Compound	Symmetry	System	Method	Electronic specific-heat coefficient γ [mJ/(mol K²)]
Al3 Ni2 Ru3 Ti2	P4mm, #99	-	PBEsol+DMFT	8.21
Ag1 Mn1 Zn1	P4/nmm, #129	-	PBEsol+DMFT	5.856
Au3 Rh1	Pm-3m, #221	-	PBEsol+DMFT	9.524
(110)-oriented Ir1 O4 Ru1 surface	I41md, #109	11.2 Å film	PBEsol+DMFT	12.654